First-principles data

HSE06+SOC run on MgSe/Zn0.0625Cd0.9375Se on GaSb(001) finished: conduction band offset of the second layer with respect to the first layer = -1.24 eV, valence band offset of the first layer with respect to the second layer = -0.723 eV, calculated band gap Eg of the first layer = 3.36 eV, calculated band gap Eg of the second layer = 1.40 eV
DFT-r2SCAN run on Al3Sn(BO3)4 (space group R32) finished: effective mass of electrons = 4.00 m₀
r²SCAN+U run on CuMnAm2O6 (space group P21/c) finished: local magnetic moment on Cu = -0.58 μB, local magnetic moment on Mn = 2.81 μB, local magnetic moment on Am = 5.29 μB
r²SCAN+rVV10 run on ZnS2O6F2 (space group P-3) finished: magnitude of CQ(S) = 13.2 MHz, highest nuclear quadrupole resonance frequency of sulfur = 6.61 MHz, Vzz(O) = 13.8 ×10²¹ V/m², EFG asymmetry (O) = 0.18, magnitude of CQ(O) = 8.56 MHz, highest nuclear quadrupole resonance frequency of oxygen = 2.55 MHz
DFT-r2SCAN run on BaAu3In2 (space group Cmcm) finished: real part of the dielectric constant at a wavelength of 633 nm = -9.1, imaginary permittivity ε″ at 633 nm = 17
DFT-HSE06 run on SrHBr3 (space group Pna21) finished: calculated energy gap = 5.58 eV
DFT-r2SCAN run on NaMgHf3N5 (space group Cm) finished: formation energy = -1.64 eV atom⁻¹
r²SCAN with HSE06 band edges run on brownmillerite Sr2ScGaO5, lithium-for-strontium substitution (Li_Sr), optimal growth conditions for forming the defect (remark: further charges may be stable) finished: defect formation energy with EF halfway between the VBM and CBM = 0.72 eV
r²SCAN with HSE06 band edges run on Cu2MgSiSeS3 (space group Cm), fluorine-for-selenium substitution (F_Se), optimal growth conditions for forming the defect finished: formation energy at the VBM for charge state +1 = 0.88 eV, formation energy at the VBM for charge state 0 = 2.87 eV, formation energy at the VBM for charge state -1 = 4.24 eV
HSE06+SOC run on tin(IV) selenide (space group R-3m) finished: intrinsic a-axis conductivity per unit relaxation time (σa/τ) at T = 600 K = 0.0026 ×10¹⁸ per Ω m s, intrinsic a-axis conductivity per unit relaxation time (σa/τ) at T = 900 K = 0.099 ×10¹⁸ per Ω m s, intrinsic c-axis conductivity per unit relaxation time (σc/τ) at T = 600 K = 0.0019 ×10¹⁸ per Ω m s, intrinsic c-axis conductivity per unit relaxation time (σc/τ) at T = 900 K = 0.071 ×10¹⁸ per Ω m s
DFT-r2SCAN run on MnFeGe (space group P-3m1) finished: saturation magnetization = 0.50 T, spin polarisation at the Fermi level = 23 %
DFT-r2SCAN run on YCr4C4 (130) surface (space group I4/m) (remark: on (130), with the saddle 0.10 eV below the gas) finished: dissociative adsorption barrier of gas-phase NH3 (r2SCAN) = 0.00 eV
DFT-HSE06 run on Ga6W11Te5Se6S17 (space group P3) finished: calculated energy gap = 1.01 eV
DFT-PBEsol run on Nb3Fe (space group Fm-3m) finished: lowest q = 0 optical phonon frequency ν_opt (minus sign if imaginary) = 213.5 cm⁻¹
DFT-PBEsol run on Ba3Bi2Se6 (space group R-3m), constrained to the Sr3Bi2Se6 lattice finished: calculated smallest valence-to-conduction band gap at the same k-point = 0.540 eV
DFT-r2SCAN run on PdIr2O6 (space group P42/mnm) (remark: the magnetic order is undecided) finished: net magnetization = 0.11 μ_B/atom
DFT-PBEsol run on K2AcLaTe4 (space group P2/m) finished: lowest q = 0 optical phonon frequency ν_opt (minus sign if imaginary) = 39.12 cm⁻¹, ⟨ε∞⟩ = 6.221, zero-frequency electronic refractive index (directional average) = 2.494
DFT-r2SCAN run on SrMg11Pt (space group C2/m) finished: net magnetization = 0.00 μ_B/atom
PET-MAD-S 1.6 (machine-learned potential) run on Ca4Ag3Ge (space group R-3m), P = 3 GPa finished: atomic volume = 23.0 A^3/atom
r²SCAN+U+rVV10 run on LiV3Cl8 (space group R-3m) finished: formation energy = -1.66 eV atom⁻¹
DFT-r2SCAN run on Sr5Au2O8 (space group I4/mmm), T = 600 K finished: third-order anharmonic force in classically sampled thermal configurations as a percent of the harmonic force = 24, percentage contribution of four-phonon processes to the scattering of heat-carrying phonons = 17, wave-like tunneling share of κL in percent = 21
r²SCAN+rVV10 run on Si55H37N8 glass (2.044 g/cc) (remark: a learned potential made the glass) finished: E = 71.9 GPa, mean coordination number = 3.86, average bond length = 2.218 Å, ΔE_form = 0.0253 eV atom⁻¹, mean normal stress (positive in compression) = 2.6 GPa
DFT-r2SCAN run on B20 cobalt monosilicide, T = 600 K finished: third-order anharmonic force in classically sampled thermal configurations as a percent of the harmonic force = 19, percentage contribution of four-phonon processes to the scattering of heat-carrying phonons = 7, wave-like tunneling share of κL in percent = 4
DFT-r2SCAN run on strontium tellurate (space group C2/c) finished: effective mass of electrons = 0.48 m₀
DFT-r2SCAN run on MoRu7 (space group P-6m2), interstitial Li finished: Li binding energy (one added atom) = -4.09 eV, single-Li insertion potential = -4.09 V, excess volume of the cell with one added Li atom over the pristine cell = 9.7 Å³, difference in total cell magnetic moment (with minus without one interstitial Li atom) = 0.00 μB
r²SCAN+rVV10 run on R-3m Y2C(10-14) on Pmc21 AlInN2(110) [wurtzite (10-10)] (remark: this method failed a lab check: work of separation) finished: work per unit area to separate the interface into two free surfaces = 2.10 J/m^2
AM05 run on Sc2Zn (space group I4/mmm) finished: DOS within ~0.2 eV of EF = 1.398 states/eV per atom, ⟨vF⟩ = 1.873 10⁵ m/s
DFT-r2SCAN run on ZrP2S6 (101) surface (space group P42/m), terminated by 2 S over S finished: outward relaxation of surface S atoms relative to the slab center = -0.16 Å
DFT-r2SCAN run on Li2GaRhTi2O8 (space group Cmc21) finished: bulk modulus B = 167 GPa
r²SCAN+rVV10 run on C16H11OCl (space group P1) finished: formation energy relative to the convex hull = 200 meV per atom, atomisation energy per atom = 5.34 eV atom⁻¹, volumetric mass density = 1.49 g/cm³
DFT-r2SCAN run on γ′-trinickel aluminide (space group Pm-3m) finished: saturation magnetization = 0.24 T, spin polarisation at the Fermi level = -60 % [expt.: saturation moment per atom 0.0575 μB (L12)]
DFT-r2SCAN run on CaLa2TiO6 (space group R-3) finished: Vzz(Ca) = 3.10 ×10²¹ V/m², EFG asymmetry (Ca) = 0.00, magnitude of CQ(Ca) = 3.06 MHz, highest nuclear quadrupole resonance frequency of calcium = 0.655 MHz, Vzz(La) = 17.5 ×10²¹ V/m², EFG asymmetry (La) = 0.00